Computed values

When C15H19IN2O2S (P-1, #2) is calculated with r2SCAN+rVV10, the ΔE_hull is 172 meV/atom, the atomisation energy per atom is 4.67 eV/atom, the calculated density is 1.72 g/cc and the ΔHf (incl. SOC) is -0.172 eV/atom.

We ran r2SCAN+rVV10 on W2MoTe2Se4 (P-6m2, #187) and found that its ΔE_hull is 40 meV/atom, its atomisation energy per atom is 4.76 eV/atom, its calculated density is 8.34 g/cc and its ΔHf (incl. SOC) is -0.452 eV/atom.

When NaCO2Br (C2/m, #12) is calculated with r²SCAN, the ΔE_hull is 34 meV/atom, the atomisation energy per atom is 4.65 eV/atom and the calculated density is 2.34 g/cc.

We ran r2SCAN+rVV10 on GdPSeS3 (P-1, #2) and found that its ΔE_hull is 26 meV/atom, its atomisation energy per atom is 4.44 eV/atom and its calculated density is 4.04 g/cc.

We ran r2SCAN+rVV10 on C8H4N2 (Pmn21, #31) and found that its ΔE_hull is 322 meV/atom, its atomisation energy per atom is 5.58 eV/atom and its calculated density is 1.34 g/cc.

When defect antifluorite Li5FeO4 is calculated with r2SCAN+U, the ΔE_hull is 0.0 meV/atom and the calculated density is 2.69 g/cc.

We ran r2SCAN+U on RbFeOsO6 (P312, #149) and found that its ΔE_hull is 115 meV/atom, its calculated density is 4.87 g/cc and its ΔHf (incl. SOC) is -1.380 eV/atom.

When Cs2SiSe3 (C2/m, #12) is calculated with r2SCAN+rVV10, the ΔE_hull is 0.0 meV/atom, the atomisation energy per atom is 3.60 eV/atom and the calculated density is 4.06 g/cc.

When C12H28N6NiS2 (P-1, #2) is calculated with r2SCAN+rVV10, the ΔE_hull is 129 meV/atom, the atomisation energy per atom is 4.18 eV/atom and the calculated density is 1.51 g/cc.

When Cs2CaSnF6 (Fm-3m, #225) is calculated with r²SCAN, the ΔE_hull is 74 meV/atom, the atomisation energy per atom is 4.35 eV/atom, the calculated density is 4.51 g/cc and the ΔHf (incl. SOC) is -3.149 eV/atom.

When PbGdAgS3 (C2/m, #12) is calculated with r²SCAN, the ΔE_hull is 21 meV/atom, the atomisation energy per atom is 4.32 eV/atom, the calculated density is 6.70 g/cc and the ΔHf (incl. SOC) is -1.174 eV/atom.

When Li4RhIrO6 (C2) is calculated with r²SCAN, the ΔE_hull is 1 meV/atom, the atomisation energy per atom is 4.57 eV/atom, the calculated density is 6.46 g/cc, the ΔHf (incl. SOC) is -1.595 eV/atom and the atomisation energy per atom including spin-orbit effects is 4.51 eV/atom.

We ran r²SCAN on LaBiAl2O6 (Imm2, #44) and found that its ΔE_hull is 34 meV/atom, its atomisation energy per atom is 5.98 eV/atom, its calculated density is 7.52 g/cc and its ΔHf (incl. SOC) is -2.886 eV/atom.

We ran r2SCAN+rVV10 on C16H8F4N2S2 (P21/c, #14) and found that its ΔE_hull is 362 meV/atom, its atomisation energy per atom is 5.22 eV/atom and its calculated density is 1.73 g/cc.

When La3CoInS7 (P63, #173) is calculated with r²SCAN, the ΔE_hull is 29 meV/atom, the atomisation energy per atom is 5.10 eV/atom and the calculated density is 4.77 g/cc.

We ran r²SCAN on CuCrS2 (P3m1, #156) and found that its ΔE_hull is 37 meV/atom, its atomisation energy per atom is 4.06 eV/atom and its calculated density is 4.56 g/cc.

We ran r²SCAN on CaMgSi (P21/m, #11) and found that its ΔE_hull is 8 meV/atom, its atomisation energy per atom is 3.32 eV/atom and its calculated density is 2.25 g/cc.

When SrCaYBiO6 (P222, #16) is calculated with r²SCAN, the ΔE_hull is 33 meV/atom, the atomisation energy per atom is 5.37 eV/atom, the calculated density is 5.96 g/cc and the ΔHf (incl. SOC) is -2.586 eV/atom.

We ran r²SCAN on La(SeO3)F (P21/c, #14) and found that its ΔE_hull is 4 meV/atom, its atomisation energy per atom is 5.23 eV/atom and its calculated density is 5.19 g/cc.

When PuNbO6 (R-3, #148) is calculated with r²SCAN, the ΔE_hull is 168 meV/atom, the atomisation energy per atom is 5.78 eV/atom, the calculated density is 6.26 g/cc and the ΔHf (incl. SOC) is -2.526 eV/atom.

We ran r2SCAN+rVV10 on K4HgSb2 (R-3m, #166) and found that its ΔE_hull is 0.0 meV/atom, its atomisation energy per atom is 1.98 eV/atom, its calculated density is 3.28 g/cc and its ΔHf (incl. SOC) is -0.556 eV/atom.

When CoBO3 (R-3c, #167) is calculated with r2SCAN+U, the ΔE_hull is 49 meV/atom and the calculated density is 4.99 g/cc.

When C11H8N2 (P-1, #2) is calculated with r2SCAN+rVV10, the ΔE_hull is 270 meV/atom, the atomisation energy per atom is 5.28 eV/atom and the calculated density is 1.35 g/cc.

When hanawaltite (Hg7O3Cl2) is calculated with r²SCAN, the ΔE_hull is 0.0 meV/atom, the atomisation energy per atom is 1.65 eV/atom, the calculated density is 9.27 g/cc and the ΔHf (incl. SOC) is -0.456 eV/atom.